Q: What does DFT (r2SCAN) give for GaCd2NaSe3S (Cm)?
A: The average distance d_avg from S to the 4 nearest atoms is 2.533 Å and the average distance d_avg from Se to the 4 nearest atoms is 2.640 Å.